C2GeV4Zn in P-6m2, No. 187 | DFT-r2SCAN | unit cell volume (Z = 1): 94.49 Å³